According to r2SCAN+rVV10, intermetallic In2Sn17 (R3) has a conventional cell volume (hexagonal axes) of 3963 Å³ and a number of formula units Z of 6. According to r2SCAN, stannite copper zinc germanium sulfide (I-42m) has a conventional cell volume (Z = 2) of 296.6 Å³. According to r2SCAN-L, PdAl (P213) has a conventional cell volume of 116.4 Å³ and a number of atoms in the cell of 8. At the HSE06 level, intermetallic Sc2Co3Ir (R-3m) (remark: doubtful: a missing or small moment may come from starting with too little spin, or none) shows a conventional cell volume (hexagonal axes, 18 atoms) of 247.5 Å³ and a volume per atom of 13.75 Å³. At the r2SCAN+D3(BJ) level, BiPTe3 (C2/m) shows a conventional cell volume (Z = 4) of 627.0 Å³. At the RPBE level, magnesium titanate (MgTiO3) (Pm-3m) shows a conventional cell volume of 57.81 Å³ and a number of formula units Z of 1. At the LDA level, HfZrCl8 (P2) shows a conventional cell volume (10 atoms) of 242.8 Å³. At the SevenNet-0 (machine-learned potential) level, LaNd2SnO (lanthanum neodymium tin oxide) (P4/mmm) shows a conventional cell volume of 125.1 Å³ and a number of atoms in the cell of 5. At the TPSS level, LuYB4C4 (P4/m) shows a conventional cell volume of 97.13 Å³, a number of atoms in the cell of 10 and a volume per atom of 9.713 Å³. At the r2SCAN+U level, Ac2Cu2O5 (P42/m) shows a conventional cell volume (Z = 2) of 265.9 Å³. At the MACE-MPA-0 (machine-learned potential) level, Ca4Zr3O10 (calcium zirconium oxide) (I4/mmm) shows a conventional cell volume (Z = 2) of 495.9 Å³ and a volume per atom of 14.59 Å³. According to PET-MAD-S 1.6 (machine-learned potential), KNa3F4 (potassium sodium fluoride) (Pm-3m) has a conventional cell volume of 115.0 Å³ and a number of atoms in the cell of 8. At the r2SCAN+rVV10 level, CoPt2IrTe6 (P2/m) shows a conventional cell volume of 1877 Å³ and a number of formula units Z of 8. At the r2SCAN level, LiCaMg (Cmcm) shows a conventional cell volume of 670.8 Å³ and a number of formula units Z of 8. At the r2SCAN level, intermetallic Ru3Au5 (P-3m1) shows a conventional cell volume of 1282 Å³ and a number of formula units Z of 10. According to r2SCAN+rVV10, Hg2AgBSe4 (I-4) has a conventional cell volume (16 atoms) of 380.3 Å³ and a volume per atom of 23.77 Å³. According to LAK, pyrite-type silica (Pa-3) has a conventional cell volume of 88.52 Å³ and a number of formula units Z of 4. According to PBE+D3(BJ), ReSSe (P-3m1) has a conventional cell volume of 106.9 Å³ and a number of atoms in the cell of 6. According to r2SCAN+rVV10, Ag2SnTe3 (silver tin telluride) (Cc) has a conventional cell volume of 787.9 Å³, a number of formula units Z of 4 and a volume per atom of 32.83 Å³. According to LDA, A15 IrTi3 has a conventional cell volume (Z = 2) of 118.2 Å³. At the r2SCAN level, Ho3Cu4Si4 (holmium copper silicide) (Immm) shows a conventional cell volume (Z = 2) of 361.2 Å³ and a volume per atom of 16.42 Å³. According to r2SCAN, LaRhTe (lanthanum rhodium telluride) (F-43m) has a conventional cell volume (Z = 4) of 306.3 Å³ and a volume per atom of 25.52 Å³. According to PBEsol, Sc3GaO (Pm-3m) has a conventional cell volume of 79.60 Å³ and a number of atoms in the cell of 5. According to r2SCAN, Sr3Y4O9 (strontium yttrium oxide) (R32) has a conventional cell volume (hexagonal axes) of 774.2 Å³ and a number of atoms in the cell of 48. At the r2SCAN level, intermetallic Cs2HgPb (Cmcm) shows a conventional cell volume of 768.6 Å³ and a number of formula units Z of 4. According to r2SCAN+rVV10, VAg2CsSeS3 (Ama2) has a conventional cell volume of 866.2 Å³, a number of atoms in the cell of 32 and a volume per atom of 27.07 Å³. At the r2SCAN level, Cd3Be2STe4 (R3m) shows a conventional cell volume (hexagonal axes) of 849.5 Å³, a number of formula units Z of 3 and a volume per atom of 28.32 Å³. According to r2SCAN, AgCu2MnS4 (I-42m) has a conventional cell volume of 303.4 Å³ and a number of atoms in the cell of 16. At the r2SCAN+D4 level, Li4Zn2P2S (P-3m1) shows a conventional cell volume (9 atoms) of 140.6 Å³. According to PET-OMat-S (machine-learned potential), Cu2CoPbSe4 (copper cobalt lead selenide) (I-42m) has a conventional cell volume of 378.2 Å³ and a number of formula units Z of 2. According to PBE, ReCrO4 (Immm) has a conventional cell volume of 252.7 Å³ and a number of atoms in the cell of 24. According to MACE-MPA-0 (machine-learned potential), AgGaTe2 (I-42d) has a conventional cell volume of 508.4 Å³ and a number of atoms in the cell of 16.